DFT (PBEsol) predicts that Li2Nb2Se3Te in P3m1, no. 156 has a CBM effective mass of 0.49 m_0. DFT (PBEsol) gives InGaO3 in P61, no. 169 a CBM effective mass of 0.32 m_0. r²SCAN+rVV10 gives C12H18Br4 in Cc, no. 9 a CBM effective mass of 4.60 m_0. r²SCAN+D3(BJ) predicts that In4Ga2Te3Se3 in P3m1 has a CBM effective mass of 0.11 m_0. mBEEF predicts that Cs2RbI3 in P-3m1 has a CBM effective mass of 0.39 m_0. rev-vdW-DF2 predicts that sulfur in P21/c, no. 14 (remark: doubtful) has a CBM effective mass of 1.56 m_0. DFT (r2SCAN) gives KNa2AsO4 in I-42m, no. 121 a CBM effective mass of 0.47 m_0. r²SCAN+rVV10 gives TlPCl3 in P-1, no. 2 a CBM effective mass of 0.25 m_0.